compound  space group  system  theory  transverse speed of sound in a polycrystal [km/s]  elastic Debye temperature [K]
NbWB$_{2}$  P1, No. 1  P1 chemical order, 60% hetero-pairs  PET-OMAD-S (machine-learned potential)  3.898  583.7
Ru$_{2}$CuAl  Fm$\bar{3}$m, No. 225  -  GGA-PBEsol  3.273  465.2
Hf$_{2}$SiGe  Pmn2$_{1}$, No. 31  -  PET-OMat-S (machine-learned potential)  2.645  335.5
Be$_{3}$HgS$_{4}$  P$\bar{4}$3m, No. 215  -  PET-OMAD-S (machine-learned potential)  3.047  396.7
IrPtAg$_{2}$Cu$_{6}$  Pm, No. 6  -  GGA-PBEsol  2.347  331.6